CsRbMg2As2 (P4mm), on the lattice of CsRbMg2P2
functional: r2SCAN
calculated band gap: 1.78 eV

I4/mmm MoSi2(110) on P-4m2 Si3Ge(110) [diamond structure (100)]
functional: r²SCAN+rVV10 with HSE06 band edges
remark: this method failed a lab check: a barrier's change between two metals on one substrate
electron barrier: 0.404 eV
hole barrier: 0.421 eV

a-Zr–Ta–O (20.1 at.% Zr, 11.3 at.% Ta and 68.6 at.% O)
functional: r²SCAN+rVV10
remark: a learned potential made the glass; this method failed its lab check; its conductivities tend to be low
Allen-Feldman thermal conductivity at 300 K: 0.891 W/(m K)
thermal diffusivity at 300 K: 0.363 mm²/s

Y3NO3 (R-3m)
functional: r2SCAN
lattice constant a: 6.792 Å
lattice constant c: 16.53 Å